According to r²SCAN+rVV10, Cl2La2Sn in P-3m1 has a mean atomic volume of 30.5 Å³ per atom.
At the GW (G0W0 from LDA) level, macedonite (O3PbTi) (-2% biaxial strain in the (001) plane) shows a calculated E_gap of 3.33 eV.